Simulation summary

orthorhombic Co7O12As2 (Imma), temperature: 300 K; r²SCAN+U; median mean free path Λ of thermal energy carriers 69 nm; median heat-carrier speed 3.2 km/s; median τph (heat carriers) 20 ps